According to AM05, tetragonal NbLaO₄ (P-4m2) has a cell volume V of 74.69 Å³ and a number of formula units Z of 1.